r2SCAN gives the (100) face of LiEu₂CN₂Br₃ in Fd3̄m, No. 227 (outermost layer a half-occupied layer of Br, subsurface Br) an outer atoms move out from slab middle (Br) of -0.19 Å. r2SCAN gives the (103) face of Pd₂CeAs₂ in I4/mmm, No. 139 (outermost layer Pd, subsurface As) an outer atoms move out from slab middle (Pd) of -0.60 Å. r2SCAN predicts that the (10-1) surface of Ni2GeSi in P21/m (ending in Ge over Si) has an outer atoms move out from slab middle (Ge) of 0.00 Å. r2SCAN+rVV10 gives the (210) face of rock-salt PbTe (outermost layer a half-occupied layer of PbTe, subsurface PbTe) an outer atoms move out from slab middle (Pb) of -0.20 Å and an outer atoms move out from slab middle (Te) of 0.01 Å. r2SCAN predicts that the (001) face of CrAlLa₃S₇ in P2₁, No. 4 (outermost layer S, subsurface S and La) has an outer atoms move out from slab middle (S) of -0.21 Å. r2SCAN predicts that the (101) surface of MgHfN2 in I41/amd (ending in MgN over HfN) has an outer atoms move out from slab middle (N) of -0.09 Å and an outer atoms move out from slab middle (Mg) of -0.15 Å. r2SCAN predicts that the (001) face of Cu₂ScSi₂ in I4/mmm, No. 139 (outermost layer a half-occupied layer of Sc, subsurface Si) has an outer atoms move out from slab middle (Sc) of -0.42 Å. r2SCAN predicts that the (011̄8) face of Ti₄C₃O in R3̄m, No. 166 (outermost layer Ti₄C₃O, subsurface Ti₄C₃O) has an outer atoms move out from slab middle (C) of 0.06 Å and an outer atoms move out from slab middle (O) of -0.07 Å. r2SCAN predicts that the (011) face of U₂MnN₃ in Immm, No. 71 (outermost layer a half-occupied layer of Mn, subsurface N) has an outer atoms move out from slab middle (Mn) of 0.11 Å. r2SCAN gives the (01-1) surface of IrP3O9 in P-1 (ending in O over P) an outer atoms move out from slab middle (O) of 0.07 Å. r2SCAN gives the (101) face of Pt₂Pd₄La in I4/mmm, No. 139 (outermost layer a half-occupied layer of La, subsurface Pt) an outer atoms move out from slab middle (La) of -0.40 Å. r2SCAN gives the (001) face of AgNa₂As in Cmcm, No. 63 (outermost layer a half-occupied layer of Na₂As, subsurface Ag) an outer atoms move out from slab middle (As) of 0.43 Å. r2SCAN gives the (100) face of Cu₂Y₂O₅ in Pnma, No. 62 (outermost layer CuO₂, subsurface CuO₂ and Y₄O₂) an outer atoms move out from slab middle (Cu) of -0.30 Å and an outer atoms move out from slab middle (O) of -0.19 Å. r2SCAN predicts that the (210) face of ullmannite NiSbS (outermost layer 2 Sb, subsurface Ni) has an outer atoms move out from slab middle (Sb) of -0.01 Å. r2SCAN predicts that the (001) surface of LaAgIn5 in P4/mmm (ending in half a plane of Ag over 2 In) has an outer atoms move out from slab middle (Ag) of -0.58 Å. r2SCAN+U gives the (010) face of WInO₄ in Cmmm, No. 65 (outermost layer O, subsurface InWO₂) an outer atoms move out from slab middle (O) of 0.01 Å.